Computed values

hexagonal GaN (10-10) grown on trigonal MgCl2 (0001) by r²SCAN+rVV10 → ideal work of separation 0.282 J/m^2, shortest film–substrate distance 3.32 Å, interface dipole Δ 0.268 eV
HfPdMn (I4mm, tetragonal) by HSE06 → density of states within about 0.4 eV of the Fermi energy 0.463 states/eV per atom, largest single-site spin moment (m_max) 4.213 μB
ZrMo2O8 (C2/c), at 300 K by r2SCAN → frequency below which phonons contribute 50% of κ_L 57 cm^-1, frequency below which phonons contribute 90% of κ_L 474 cm^-1
Bi4As2Se3 (P-3m1, trigonal) by HSE06+D3 → cell length a 4.156 Å, c-axis length 16.75 Å, density 8.103 g/cc, ⟨d_NN⟩ 2.876 Å
Pb2CdO2F2 (C2/m, monoclinic) by r²SCAN+rVV10 → layer thickness between outermost atomic planes 3.03 Å, bulk interlayer spacing 5.22 Å, closest atomic contact between neighboring layers 3.00 Å
SrTiN2 (I-42d) by PET-OMat-S (machine-learned potential) → E_f -1.33 eV atom⁻¹
Ba8Pt3P (R-3m) by r²SCAN+rVV10 → elastic shear modulus 6.0 GPa, modulus of elasticity in tension 15.9 GPa, Poisson's ratio (μ) 0.33, density 5.18 g/cc, B 14.9 GPa, universal anisotropy index A^U 1.9
Co4Pd3Ni (Immm, orthorhombic) by SCAN+rVV10 → density of states within about 0.2 eV of the Fermi energy 0.644 states/eV per atom, spin polarization P close to the Fermi level -67.41 %, largest single-site spin moment (m_max) 2.049 μB
RhAsSe (Pca21) by r2SCAN → C11 304 GPa, C12 61.8 GPa, C13 62.6 GPa, C22 296 GPa, C23 59.8 GPa, C33 307 GPa
CoNi6Ga (P-6m2, hexagonal) by r2SCAN → bulk modulus B_0 210 GPa
SiMnSe4 (C2/m, monoclinic), lattice parameters set to TiMnSe4 values by r²SCAN+rVV10 → density of states within about 0.2 eV of the Fermi energy 0.118 states/eV per atom, spin polarization P close to the Fermi level 25.31 %, shear modulus (VRH average) 21.80 GPa, Young's modulus (Voigt–Reuss–Hill average) 53.99 GPa, largest single-site spin moment (m_max) 3.280 μB, Poisson's ratio ν_H in the Hill approximation 0.238
Ba2Al2S5 (C2/c, monoclinic) by HSE06 → calculated E_g^dir 4.35 eV, calculated fundamental gap including spin–orbit effects 4.25 eV
Ta2WFe (Fm-3m, cubic) by r2SCAN → solar-weighted absorptance of a planar surface 38 %, light transmittance τ_v of a layer of thickness 10 nm under daylight illumination 11 %, −Re(ε)/Im(ε) at a wavelength of 633 nm 0.00, spectral reflectance at 633 nm 62 %, imaginary part of the interband dielectric function averaged over 800–2500 nm 48.0, spectrally averaged (700–1350 nm) volume-normalised absorption of a small nanosphere in water 3.2 μm² per μm³
K2P3 (Fmmm, orthorhombic) by r²SCAN with spin–orbit coupling (remark: The undoped crystal's own electrons and holes change the coefficient by 10 μV/K or more up to 10¹⁸ per cm³ at 900 K, and the second set's often at heavier doping and lower temperature too. Those values hang on the gap, and on giving electrons and holes the same relaxation time. r2SCAN usually makes a gap too narrow. HSE06 gives these bands a gap of 1.28 eV) → intrinsic Seebeck coefficient at 600 K with DOS scattering -129 uV/K, intrinsic Seebeck coefficient at 900 K with DOS scattering -13 uV/K
Rb2La2USe6 (C2/m, monoclinic) by r²SCAN+rVV10 → La quadrupolar coupling constant C_Q (absolute value) 28.6 MHz, highest NQR transition frequency for La 6.13 MHz
Tl2Au2PuSe4 (C2/m, monoclinic) by r²SCAN+rVV10 → E_f -0.69 eV atom⁻¹